Computed values

According to r2SCAN+U+rVV10, SrNi2Te3O8Cl2 [P21/c] has a monolayer electron affinity of 3.23 eV, a monolayer thickness t (top to bottom atomic plane) of 7.30 Å, an interlayer d-spacing of the bulk of 9.11 Å and a closest atomic contact between neighboring layers of 3.48 Å. At the r2SCAN+rVV10 level, Hf3ZrS8 [R-3m] shows a monolayer electron affinity of 5.17 eV, a monolayer thickness t (top to bottom atomic plane) of 2.88 Å, a lattice strain on going from bulk to free-standing monolayer of 0.0 %, an interlayer d-spacing of the bulk of 6.00 Å and a closest atomic contact between neighboring layers of 3.76 Å.